When a ReV2W(210) slab (Fm-3m) is calculated with DFT-r2SCAN, the surface energy is 3.73 J/m².
When a MgN2V(11-20) slab (R-3m) (8.7-Å-thick slab) is calculated with SCAN+rVV10 (remark: doubtful: it includes the strain energy of another functional's geometry), the surface energy is 2.38 J/m².
When a Ga2Ir3Y(20-21) slab (P6/mmm) is calculated with DFT-r2SCAN, the surface energy is 1.64 J/m².
When the (02-21) surface of Sr3Al2O6 (R3c) is calculated with DFT-r2SCAN (remark: may be polar), the surface energy is 1.33 J/m².
We ran vdW-DF on the (100) surface of Co2AgCu (I4/mmm) (3.6 Å film) (remark: doubtful: it includes the strain energy of another functional's geometry) and found that its surface energy is 1.31 J/m².
When a GaGe4Ni3Si(051) slab (Imm2) (non-spin-polarized) is calculated with DFT-r2SCAN, the surface energy is 0.97 J/m².
When a Pt2Te3(0001) slab (R-3m) (Te termination above Pt, Te and Te) is calculated with r2SCAN+rVV10, the surface energy is 0.25 J/m².
We ran DFT-r2SCAN on a CdOZr3(131) slab (Cmcm) and found that its surface energy is 1.70 J/m².
When the (001) surface of SiOS (P212121) is calculated with r2SCAN+D4, the surface energy is 1.10 J/m².
When the (001) surface of SrY2F8 (C2) (15.4 Å film) is calculated with DFT-HSE06, the surface energy is 0.44 J/m².
We ran DFT-r2SCAN on a MgNiO4Sn(110) slab (Imma) (remark: may be polar) and found that its surface energy is 1.50 J/m².
When the (001) surface of CuHfRuNb7O21 (P1) is calculated with DFT-r2SCAN (remark: may be polar), the surface energy is 1.18 J/m².
We ran r2SCAN+rVV10 on a S2Ta3(001) slab (I4/mmm) and found that its surface energy is 0.29 J/m².
We ran DFT-r2SCAN on a Mo2N5Rb3(11-20) slab (R-3c) and found that its surface energy is 0.83 J/m².
We ran DFT-r2SCAN on an Ag2MnSe4Si(120) slab (Pmn21) and found that its surface energy is 0.22 J/m².
When a Br6K2V(111) slab (Fm-3m) (5.9-Å-thick slab) is calculated with r2SCAN+D3(BJ)-ATM, the surface energy is 0.13 J/m².
When a NiY2(20-1) slab (C2/m) is calculated with DFT-r2SCAN, the surface energy is 0.78 J/m².
When the (211) surface of beta-FeB (Pnma) is calculated with DFT-r2SCAN, the surface energy is 2.41 J/m².
We ran DFT-r2SCAN on the (211) surface of C15 YIr2 (Fd-3m) and found that its surface energy is 2.18 J/m².
We ran DFT-r2SCAN on a C5Y3(211) slab (P4/mmm) and found that its surface energy is 1.19 J/m².
When a C8F4N2(111) slab (C2) is calculated with r2SCAN+rVV10, the surface energy is 0.11 J/m².
We ran DFT (LDA) on a wurtsalt N2ZnZr(11-20) slab (P3m1) (4.9-Å-thick slab) (remark: doubtful: it includes the strain energy of another functional's geometry) and found that its surface energy is 1.82 J/m².
We ran DFT-r2SCAN on an Al3Cr2Dy2Fe12(11-23) slab (R-3m) and found that its surface energy is 1.83 J/m².
We ran DFT-HSE06 on a Cd2MgSe3(10-10) slab (P-3m1) (10.3-Å-thick slab) and found that its surface energy is 0.67 J/m².